Ba2RhCu (P63/mmc), (0001) surface / r2SCAN meta-GGA / E$_{ad}$ (intact N$_2$, r2SCAN): -0.19 eV